r²SCAN with HSE06 band edges run on PdTiO4 (I41md), Ta on Ti's site, in equilibrium with the phases into which the crystal would decompose (remark: further charges may be stable) finished: ΔE_f(q = +1) with the Fermi energy at the VBM = -1.35 eV
DFT-r2SCAN run on Al3Pd4Zn (R-3m, #166) finished: shear modulus μ = 52.2 GPa, modulus of elasticity = 142 GPa, Poisson's ratio = 0.36, ρ_calc = 8.40 g/cm^3, bulk modulus of elasticity = 167 GPa, universal anisotropy index (5G_V/G_R + K_V/K_R − 6) = 2.4
r²SCAN+rVV10 run on MgSe (R3m, #160), at a temperature of 300 K finished: lattice thermal conductivity = 20 W/mK, lattice thermal conductivity without isotope scattering = 22 W/mK, lattice thermal conductivity including grain-boundary scattering (100 nm grains) = 10 W/mK, thermal diffusivity due to phonons = 14 mm²/s, isochoric heat capacity Cv = 1.46 MJ/(m³ K), anharmonic phonon linewidth as a percentage of phonon frequency (weighted by heat capacity) = 0.71
HSE06+D3 run on Ga4Sb2SnTe (I-42m, #121) finished: ΔH_f = -0.17 eV per atom
MS0 run on LaNaSr2Te4 (P2/m, #10) finished: calculated VBM–CBM gap = 1.47 eV
DFT-r2SCAN run on BaLaF6 (P-1) finished: average volume of barium atoms by Bader partitioning = 23.5 Å^3, average volume of lanthanum atoms by Bader partitioning = 17.4 Å^3, average volume of fluorine atoms by Bader partitioning = 14.4 Å^3
DFT-r2SCAN run on As4Ba3In2O16 (P21/c, #14) finished: As–O nearest-neighbor distance = 1.67 angstrom, In–O nearest-neighbor distance = 2.15 angstrom, Ba–O nearest-neighbor distance = 2.61 angstrom
DFT-r2SCAN run on La2MgIrO6 (P21/c) (remark: may be too low, without LO-TO splitting) finished: frequency of the highest phonon mode = 699 cm⁻¹
DFT-r2SCAN run on EuF6Rb3 (R-3m, #166) finished: Eu–F nearest-neighbor distance = 2.22 angstrom, Rb–F nearest-neighbor distance = 2.74 angstrom
r²SCAN with HSE06 band edges run on Sr3Ga3SbSi2O14 (P321), Mn on Ga's site (remark: further charges may be stable) finished: ε(+2/+1) − E_v = 0.78 eV, E_c − ε(+2/+1) = 4.73 eV, ε(+1/0) − E_v = 2.61 eV, E_c − ε(+1/0) = 2.90 eV, ε(0/−1) − E_v = 3.96 eV, E_c − ε(0/−1) = 1.55 eV
r²SCAN+rVV10 run on C6H2Cl3I (P21/c, #14) finished: ΔH_f = -0.01 eV per atom
DFT-r2SCAN run on Pt2Sc4Zn (R-3m, #166) finished: bulk elastic modulus = 107 GPa
DFT-PBEsol run on CuAu-ordered AsGa2P (remark: without LO-TO splitting) finished: highest-frequency Γ mode without LO–TO splitting = 344 cm⁻¹
r²SCAN+rVV10 run on a-La16.7Nb16.7O66.7 (remark: a learned potential made the glass) finished: c_v (harmonic, 100 K) = 0.185 J/g·K, c_v (harmonic, 150 K) = 0.264 J/g·K, c_v (harmonic, 200 K) = 0.322 J/g·K, c_v (harmonic, 250 K) = 0.364 J/g·K, c_v (harmonic, 300 K) = 0.395 J/g·K, c_v (harmonic, 400 K) = 0.434 J/g·K
DFT-r2SCAN run on AuCrPd4 (C2/m, #12) finished: stiffness matrix element C44 = 40.3 GPa, stiffness matrix element C55 = 48.0 GPa, stiffness matrix element C66 = 51.4 GPa, stiffness matrix element C15 = 23.2 GPa, stiffness matrix element C25 = -28.4 GPa, stiffness matrix element C35 = 1.2 GPa
r²SCAN+SOC run on MoV (Imma, #74) finished: ΔH_f = -0.13 eV per atom
DFT-r2SCAN run on BaO6H4 (P1) finished: O–H nearest-neighbor distance = 0.98 angstrom, NN O–O separation = 1.46 angstrom, Ba–O nearest-neighbor distance = 2.65 angstrom
DFT-r2SCAN run on Tl2TcF6 (P-3m1) finished: average second-order on-site IFC of Tl atoms = 27 N/m, average second-order on-site IFC of Tc atoms = 635 N/m, average second-order on-site IFC of F atoms = 117 N/m
DFT-r2SCAN run on NO3Zr8 (C2/m, #12) finished: small-sphere absorption in water over the 400–700 nm range = 17 μm²/μm³, small-sphere absorption in water over the 700–1350 nm range = 4.9 μm²/μm³
DFT-r2SCAN run on FeNi3 (C2/m, #12) finished: reflectance at 450 nm = 64 %, reflectance at 550 nm = 64 %, reflectance at 633 nm = 64 %, reflectance at 650 nm = 64 %
DFT-r2SCAN run on Pd7InS2 (I4/mmm) finished: shear modulus μ = 34.6 GPa, modulus of elasticity = 96.2 GPa, Poisson's ratio = 0.39, ρ_calc = 9.64 g/cm^3, bulk modulus of elasticity = 148 GPa, universal anisotropy index (5G_V/G_R + K_V/K_R − 6) = 0.16
r²SCAN and r²SCAN+rVV10 run on BiMgPSr2 (Cmc21, #36) finished: refractive index n_a (E ∥ a) = 2.972, n (E ∥ b) = 2.924, n (E ∥ c) = 2.856
r²SCAN+rVV10 run on C12H19BiCl2N2 (P-1, #2) finished: 2p-projected electron count per N site in the occupied bands = 3.1, N 2p-band center vs. VBM (occupied states) = -4.33 eV, 1s-projected electron count per H site in the occupied bands = 0.7, H 1s-band center vs. VBM (occupied states) = -5.11 eV, 2p-projected electron count per C site in the occupied bands = 2.9, C 2p-band center vs. VBM (occupied states) = -4.67 eV
HISS run on HgZn3Se4 (P3m1), (11-20) surface, 10.1 Å film finished: calculated VBM–CBM gap = 2.48 eV
r²SCAN+D4 run on CdH6N2O6P2 (P-3, #147), (0001) surface finished: surface ionization energy = 7.40 eV
r²SCAN+rVV10 with HSE06 band edges run on SiC (110) (F-43m)/Ga2Se3 (010) interface finished: valence band offset of SiC with respect to Ga2Se3 = -0.32 eV, conduction band offset of SiC with respect to Ga2Se3 = -0.15 eV
r²SCAN+rVV10 run on ZnSb (010) covered by PbS (110) finished: work of interfacial separation = 0.57 J/m², closest atomic contact across the interface = 2.29 angstrom
PBEsol+DMFT run on Ag3CuRu2 (Amm2), -1.5% biaxial strain in the (001) plane finished: largest long-lived d-shell local moment in the paramagnetic state = 0.814 μ_B, largest instantaneous d-electron local moment = 1.719 μ_B, quasiparticle mass enhancement 1/Z = 1.750
r²SCAN+SOC run on Cu3MnPt4 (I4/mmm, #139) finished: orbital moment of Pt for a-axis magnetisation = -0.004 μ_B
DFT-HSE06 run on C2Pd2Pt (C2, #5), -3% (010) biaxial strain finished: electronic DOS in a window of about ±0.2 eV centered on the Fermi energy = 0.277 states/eV per atom, strain energy per atom = 14.03 meV per atom, average in-plane stress (σ_xx + σ_yy)/2 (tensile > 0) = -6.596 GPa
HSE06+SOC run on Zn2NI (Pnma), electrons finished: maximum S²σ/τ at 300 K = 1.8 ×10¹⁰ W/(m K² s), maximum S²σ/τ at 600 K = 5.1 ×10¹⁰ W/(m K² s), maximum S²σ/τ at 900 K = 9.3 ×10¹⁰ W/(m K² s)
HSE06+D3 run on NZP-type O12P3RbTi2 finished: calculated VBM–CBM gap = 4.60 eV